Calculations on a neutral tin-on-germanium antisite (Sn_Ge) (site 1 of 2) in ordered Y4Ge2.5Sn0.5 in I-4, tetragonal (simulation box of 28 atoms) with HSE06 yield a density of states within about 0.4 eV of the Fermi level of 0.334 states/eV per atom.
With r2SCAN, we obtain for TiTaC2 in I41/amd a shear modulus of 225 GPa and a Young's modulus of 542 GPa.
Calculations on Cs2TiSe3 in Cmcm, orthorhombic ((010) in-plane biaxial strain of +2%, no out-of-plane cell relaxation) with HSE06 yield a lowest optical phonon at the zone centre (negative if imaginary) of 27.28 cm⁻¹.
Calculations on Mn5Ga2Si in I4/mmm, tetragonal with r2SCAN yield a field gradient Vzz (Ga) of -6.07 ×10²¹ V/m², a field gradient's asymmetry (Ga) of 0.00, a quadrupole coupling size (Ga) of 25.1 MHz, a highest NQR line (Ga) of 12.5 MHz, a field gradient Vzz (Si) of -1.05 ×10²¹ V/m² and a field gradient's asymmetry (Si) of 0.00.
With r2SCAN, we obtain for Hf3Be4C5 in R-3m, rhombohedral a volume of 9.8 Å³ per atom.
Calculations on BaMgOPo in P63mc, hexagonal (under biaxial strain of +3% in the (0001) plane) with PET-MAD-S 1.6 (machine-learned potential) (remark: without LO-TO splitting) yield a highest zone-center phonon of 617 cm⁻¹.
Calculations on Ti8PdSn2 in C2/m, monoclinic with r2SCAN yield a resistivity times mean free path along worst axis of 42.6 ×10⁻¹⁶ Ω m².
With r2SCAN, we obtain for BiZnO3 in R3 a vibrational free energy (50 K) of 51 meV/atom, a vibrational free energy (100 K) of 48 meV/atom, a vibrational free energy (200 K) of 35 meV/atom, a vibrational free energy (298 K) of 13 meV/atom, a vibrational free energy (600 K) of -94 meV/atom and a vibrational free energy (1000 K) of -293 meV/atom.
Calculations on GaSb3(PO4)6 in R3, rhombohedral with r2SCAN (remark: signs depend on the cell's orientation) yield an ions' part of the Pockels coefficient (r33) of -0.21 pm/V, an ions' part of the Pockels coefficient (r22) of 0.12 pm/V, an ions' part of the Pockels coefficient (r51) of -0.13 pm/V, an ions' part of the Pockels coefficient (r11) of -0.03 pm/V, an ions' part of the Pockels coefficient (r13) of 0.01 pm/V and an ions' part of the Pockels coefficient (r41) of -0.03 pm/V.
With r2SCAN, we obtain for the (110) surface of MnFe2 in I4/mmm, tetragonal a surface energy of 2.08 J/m².
Calculations on HfVP in Pnma, orthorhombic with r2SCAN yield a percent change of axes for 1 percent of volume (a) of 0.31, a percent change of axes for 1 percent of volume (b) of 0.35 and a percent change of axes for 1 percent of volume (c) of 0.35.
With HSE06, we obtain for a silicon-on-aluminum substitution (Si_Al) in ordered Al2CSe0.5S0.5 in I-4, tetragonal a transition level above valence band (+1/0) of 2.24 eV and a transition level below conduction band (+1/0) of 0.04 eV.
With rSCAN, we obtain for Ba2AlAu in P3m1, trigonal a formation energy of -0.36 eV per atom.
With r2SCAN, we obtain for NaCl-type erbium monosulfide a states at the Fermi level of 0.41 per eV per atom.
With r2SCAN, we obtain for Ta4AlSiC2 in P-6m2, hexagonal a wavelength (dip in reflectance) of 440 nm and a reflectance (dip in reflectance) of 41 %.
With r2SCAN, we obtain for the (001) surface of MnCoGa2 in P4/mmm, tetragonal (outermost layer a half layer of Mn, subsurface Ga) an outer atoms move out from slab middle (Mn) of -0.17 Å.
With r2SCAN+rVV10, we obtain for Mg2OsH4 in Cmcm, orthorhombic a shear modulus of 50 GPa and a Young's modulus of 122 GPa.
Calculations on NiSi3P4 in I-42m with r2SCAN yield an energy above hull of 0.0 meV/atom, a cohesive energy of 4.32 eV/atom and a density of 3.20 g/cm³.
With r2SCAN, we obtain for GaAl3N4 in Cm (at 600 K) a median free path (heat carriers) of 170 nm, a median speed (heat carriers) of 5.1 km/s and a median lifetime (heat carriers) of 29 ps.
Calculations on SnS2 (stannic sulfide) in Fd-3m, cubic with r2SCAN yield a shear modulus of 29.9 GPa, a Young's modulus of 73.4 GPa, a Poisson ratio of 0.23, a density of 4.27 g/cm³, a hydrostatic bulk modulus of 44.7 GPa and a universal anisotropy index of 0.47. In the lab, SnS2 (berndtite, P-3m1) shows a density of 4.5 g/cm³ (synthetic) and a bulk modulus of 29 GPa (single crystal, isothermal, linear P-V fit to 5 GPa, static compression).
Calculations on CaY3Mg2 in P4/mmm, tetragonal with r2SCAN yield a formation energy of -0.02 eV per atom.
With r2SCAN, we obtain for Ba2YbIrO6 in Fm-3m, cubic a site moments (Yb) of 0.84 μB, a site moments (Ir) of 0.88 μB and a site moments (O) of 0.14 μB.
Calculations on Mg3CrTa3N8 in R-3m, rhombohedral with r2SCAN yield a Curie Weiss temperature of -136 K.
With r2SCAN+rVV10, we obtain for melt-quenched amorphous Hf0.58Y0.2Nb0.16Zr0.06O1.98 (remark: a learned potential made the glass) a density of 7.72 g/cm³.